Simulation summary

With r2SCAN, we obtain for the (010) surface of Ca3Zn in Cmcm (ending in Ca over 2 Ca) a surface energy γ of 0.44 J/m². Calculations on the (100) sulvanite-type copper tantalum sulfide surface with r2SCAN yield a surface energy γ of 0.49 J/m².